Calculated properties

tetragonal SrBi2Ta2O9
functional: r2SCAN
average ion-clamped dielectric constant: 5.46
expt.: SrBi2Ta2O9 (Cmc21): electronic permittivity 5.3

Ag2MgGeTe4 (space group I-42m)
functional: r2SCAN+rVV10 and r2SCAN
average ion-clamped dielectric constant: 10.22

Sc4C3 (space group I-43d)
functional: r2SCAN
average ion-clamped dielectric constant: 16.21